Calculated properties

DFT-r2SCAN gives cubic K2CaPbI6 [Fm-3m, #225] a conventional cell volume (40 atoms) of 1948 Å³. DFT-r2SCAN gives hexagonal WN [P63mc, #186] a conventional cell volume (4 atoms) of 47.03 Å³. DFT-r2SCAN gives V2Cr3 [I4/mmm] a volume of the conventional unit cell (Z = 2) of 119.8 Å³. DFT-PBE gives Cs4Au7Sn2 [R-3m] a volume of the unit cell (hexagonal axes, 39 atoms) of 1283 Å³. DFT-r2SCAN gives orthorhombic SrCa2O3 [Immm, #71] a conventional cell volume of 189.7 Å³ and a number of formula units Z of 2. DFT-r2SCAN gives cubic Li4FeH6 [Im-3m, #229] a cell volume of 188.1 Å³ and a number of formula units Z of 2. DFT-r2SCAN gives Ag2CdO4 [I41/a] a unit cell volume (28 atoms) of 347.7 Å³. DFT-HSE06 gives rhombohedral K2LiSb [R3m, #160] a cell volume V (hexagonal axes) of 411.2 Å³ and a number of formula units Z of 3. DFT-r2SCAN predicts that tetragonal Cu2O [P43212, #96] (remark: doubtful) has a unit cell volume of 153.4 Å³ and a number of formula units Z of 4. DFT-r2SCAN predicts that orthorhombic NbW [Pmm2, #25] has a cell volume of 137.4 Å³ and a number of formula units Z of 4. DFT-PBEsol predicts that monoclinic Ti12FeCo3 [C2/m, #12] has a cell volume of 457.4 Å³ and a number of atoms in the cell of 32. OFR2 gives hexagonal BaSn2 [P6/mmm, #191] a cell volume of 103.2 Å³ and a number of formula units Z of 1. DFT-PBEsol gives hexagonal LiIrTe2 [P63/mmc, #194] a unit cell volume of 190.7 Å³ and a number of atoms in the cell of 8. DFT-r2SCAN predicts that rhombohedral SrMgS2O8 [R-3, #148] has a unit cell volume (hexagonal axes) of 422.9 Å³ and a number of atoms in the cell of 36. PET-OMat-S+D3(BJ) (machine-learned potential) predicts that monoclinic K2TiCl2I4 [C2/m, #12] has a conventional cell volume (18 atoms) of 610.4 Å³. r²SCAN+rVV10 gives orthorhombic In2SiTe5 [Imm2, #44] a volume of the unit cell (Z = 2) of 547.0 Å³. r²SCAN+rVV10 gives trigonal LuAcCl6 [P312, #149] a volume of the conventional unit cell of 267.7 Å³, a number of atoms in the cell of 8 and a volume per atom of 33.46 Å³. DFT-r2SCAN predicts that tetragonal EuFeO2 [P4/mmm, #123] has a unit cell volume (4 atoms) of 51.44 Å³. PET-OMat-S (machine-learned potential) gives hexagonal Ga2AlAs3 [P63mc, #186] a cell volume V of 284.6 Å³ and a number of formula units Z of 2. DFT-PBEsol predicts that monoclinic In3Si2Bi2 [C2/m, #12] has a unit-cell volume of 366.1 Å³, a number of atoms in the cell of 14 and a volume per atom of 26.15 Å³. r²SCAN+D4 predicts that delafossite AgInO2 [R-3m] has a unit cell volume (hexagonal axes) of 176.1 Å³, a number of formula units Z of 3 and a volume per atom of 14.68 Å³. HSE06+D3 predicts that Hg2SeS [R3m] has a unit cell volume (hexagonal axes) of 318.4 Å³ and a number of formula units Z of 3. SevenNet-l3i5 (machine-learned potential) gives cubic ZrNH [F-43m, #216] a volume of the conventional unit cell (Z = 4) of 129.4 Å³. DFT-PBEsol predicts that tetragonal CrCoPt2 [P4/mmm, #123] (remark: doubtful) has a conventional cell volume (Z = 1) of 52.86 Å³. DFT-HSE06 predicts that orthorhombic LaScN2 [Cmmm, #65] has a unit cell volume (Z = 6) of 360.6 Å³ and a volume per atom of 15.02 Å³. DFT (LDA) gives Mg2ZnO3 [P3m1] a unit-cell volume (12 atoms) of 138.8 Å³. MACE-MPA-0 (machine-learned potential) predicts that trigonal HfNbN2 [P3m1, #156] (remark: doubtful: it relaxed to a cell whose proportions differ from the given one's by over 8%) has a unit cell volume (Z = 1) of 54.89 Å³. optB86b-vdW predicts that trigonal ZrSeS [P3m1, #156] has a volume of the unit cell (3 atoms) of 71.46 Å³. r²SCAN+U gives K2Mn(CO3)2(O2) [P-1] a conventional cell volume (Z = 1) of 176.9 Å³ and a volume per atom of 13.61 Å³. PET-MAD-S 1.6 (machine-learned potential) predicts that Pb4Te3S [Pm-3m] has a unit cell volume of 265.7 Å³, a number of atoms in the cell of 8 and a volume per atom of 33.21 Å³. r²SCAN+U gives Mn3Cr(PO4)4 [Pm] a cell volume of 269.8 Å³ and a number of formula units Z of 1. DFT-r2SCAN gives hexagonal NbS [P-6m2, #187] a conventional cell volume (2 atoms) of 31.18 Å³ and a volume per atom of 15.59 Å³.